DFT results

[DFT (r2SCAN)] Y3IrAl3SnGe [P-6]: σ_abs/V for a small spherical nanoparticle in water at λ = 400–700 nm = 9.8 μm²/μm³, σ_abs/V for a small spherical nanoparticle in water at λ = 700–1350 nm = 3.1 μm²/μm³
[r2SCAN+rVV10] La4BiSbTe2 [P2/m]: σ_abs/V for a small spherical nanoparticle in water at λ = 400–700 nm = 11 μm²/μm³, σ_abs/V for a small spherical nanoparticle in water at λ = 700–1350 nm = 14 μm²/μm³
[DFT (r2SCAN)] TiRhPt2 [P4/mmm]: σ_abs/V for a small spherical nanoparticle in water at λ = 400–700 nm = 6.2 μm²/μm³, σ_abs/V for a small spherical nanoparticle in water at λ = 700–1350 nm = 2.5 μm²/μm³
[DFT (r2SCAN)] Sr2ScRhO6 [Fm-3m]: σ_abs/V for a small spherical nanoparticle in water at λ = 400–700 nm = 10 μm²/μm³, σ_abs/V for a small spherical nanoparticle in water at λ = 700–1350 nm = 4.7 μm²/μm³